Sr3Ba3As4P2 (P-62m, #189), hole carriers
functional: HSE06+SOC
Seebeck coefficient at 300 K (doping 1e+18 per cm³): 444 μV/K
Seebeck coefficient at 300 K (doping 1e+19 per cm³): 252 μV/K
Seebeck coefficient at 300 K (doping 1e+20 per cm³): 100 μV/K
Seebeck coefficient at 300 K (doping 1e+21 per cm³): 36 μV/K

beta-K2Te2, hole carriers
functional: r2SCAN+SOC
remark: The undoped crystal's own electrons and holes change the coefficient by 10 μV/K or more up to 10¹⁹ per cm³ at 900 K, and the second set's often at heavier doping and lower temperature too. Those values hang on the gap, and on giving electrons and holes the same relaxation time. r2SCAN usually makes a gap too narrow. HSE06 gives these bands a gap of 1.19 eV
Seebeck coefficient at 300 K (doping 1e+18 per cm³): 434 μV/K
Seebeck coefficient at 300 K (doping 1e+19 per cm³): 243 μV/K
Seebeck coefficient at 300 K (doping 1e+20 per cm³): 91 μV/K

ScCuSi (P-62m), holes
functional: HSE06+SOC
Seebeck coefficient at 300 K (doping 1e+18 per cm³): -9 μV/K
Seebeck coefficient at 300 K (doping 1e+19 per cm³): -9 μV/K
Seebeck coefficient at 300 K (doping 1e+20 per cm³): -10 μV/K
Seebeck coefficient at 300 K (doping 1e+21 per cm³): -10 μV/K

stannite SnCdAg2Se4, conduction-band electrons
functional: HSE06+SOC
Seebeck coefficient at 300 K (doping 1e+18 per cm³): -196 μV/K
Seebeck coefficient at 300 K (doping 1e+19 per cm³): -67 μV/K

PdNb2S6 (C2/m, #12), hole carriers
functional: HSE06+SOC
Seebeck coefficient at 300 K (doping 1e+18 per cm³): -20 μV/K
Seebeck coefficient at 300 K (doping 1e+19 per cm³): 8 μV/K
Seebeck coefficient at 300 K (doping 1e+20 per cm³): 91 μV/K
Seebeck coefficient at 300 K (doping 1e+21 per cm³): 13 μV/K

Ag5YBa2S6 (C2/m, #12), hole carriers
functional: HSE06+SOC
Seebeck coefficient at 300 K (doping 1e+18 per cm³): 490 μV/K
Seebeck coefficient at 300 K (doping 1e+19 per cm³): 295 μV/K
Seebeck coefficient at 300 K (doping 1e+20 per cm³): 124 μV/K
Seebeck coefficient at 300 K (doping 1e+21 per cm³): 43 μV/K

Ca2Sr2As2O (I4/mmm, #139), hole carriers
functional: r2SCAN+SOC
Seebeck coefficient at 300 K (doping 1e+18 per cm³): 495 μV/K
Seebeck coefficient at 300 K (doping 1e+19 per cm³): 298 μV/K
Seebeck coefficient at 300 K (doping 1e+20 per cm³): 123 μV/K
Seebeck coefficient at 300 K (doping 1e+21 per cm³): 40 μV/K

ZnCa2O3 (Cmc21, #36), hole carriers
functional: HSE06+SOC
Seebeck coefficient at 300 K (doping 1e+18 per cm³): 776 μV/K
Seebeck coefficient at 300 K (doping 1e+19 per cm³): 578 μV/K
Seebeck coefficient at 300 K (doping 1e+20 per cm³): 379 μV/K
Seebeck coefficient at 300 K (doping 1e+21 per cm³): 177 μV/K

Cu2BaSiS4 (I222, #23), hole carriers
functional: HSE06+SOC
Seebeck coefficient at 300 K (doping 1e+18 per cm³): 425 μV/K
Seebeck coefficient at 300 K (doping 1e+19 per cm³): 233 μV/K
Seebeck coefficient at 300 K (doping 1e+20 per cm³): 81 μV/K
Seebeck coefficient at 300 K (doping 1e+21 per cm³): 19 μV/K

BaBe2B2O6 (Fddd, #70), hole carriers
functional: HSE06+SOC
Seebeck coefficient at 300 K (doping 1e+18 per cm³): 654 μV/K
Seebeck coefficient at 300 K (doping 1e+19 per cm³): 457 μV/K
Seebeck coefficient at 300 K (doping 1e+20 per cm³): 266 μV/K
Seebeck coefficient at 300 K (doping 1e+21 per cm³): 114 μV/K

orthorhombic Mo3Al2O12, conduction-band electrons
functional: r2SCAN+SOC
remark: The electrons are so heavy that they may hop rather than move in bands, which the calculation assumes
Seebeck coefficient at 300 K (doping 1e+18 per cm³): -749 μV/K
Seebeck coefficient at 300 K (doping 1e+19 per cm³): -551 μV/K
Seebeck coefficient at 300 K (doping 1e+20 per cm³): -353 μV/K
Seebeck coefficient at 300 K (doping 1e+21 per cm³): -160 μV/K

Bi2BaO4 (C2/m, #12), conduction-band electrons
functional: r2SCAN+SOC
Seebeck coefficient at 300 K (doping 1e+18 per cm³): -518 μV/K
Seebeck coefficient at 300 K (doping 1e+19 per cm³): -322 μV/K
Seebeck coefficient at 300 K (doping 1e+20 per cm³): -145 μV/K
Seebeck coefficient at 300 K (doping 1e+21 per cm³): -23 μV/K

TeSe2 (P21, #4), conduction-band electrons
functional: HSE06+SOC
Seebeck coefficient at 300 K (doping 1e+18 per cm³): -495 μV/K
Seebeck coefficient at 300 K (doping 1e+19 per cm³): -304 μV/K
Seebeck coefficient at 300 K (doping 1e+20 per cm³): -144 μV/K
Seebeck coefficient at 300 K (doping 1e+21 per cm³): -47 μV/K

AuGe2S2 (C2/m, #12), hole carriers
functional: HSE06+SOC
Seebeck coefficient at 300 K (doping 1e+18 per cm³): 16 μV/K
Seebeck coefficient at 300 K (doping 1e+19 per cm³): 16 μV/K
Seebeck coefficient at 300 K (doping 1e+20 per cm³): 15 μV/K
Seebeck coefficient at 300 K (doping 1e+21 per cm³): 10 μV/K

ordered CdSe0.5S0.5 (P3m1, #156), hole carriers
functional: r2SCAN+SOC
Seebeck coefficient at 300 K (doping 1e+18 per cm³): 451 μV/K
Seebeck coefficient at 300 K (doping 1e+19 per cm³): 263 μV/K
Seebeck coefficient at 300 K (doping 1e+20 per cm³): 126 μV/K
Seebeck coefficient at 300 K (doping 1e+21 per cm³): 46 μV/K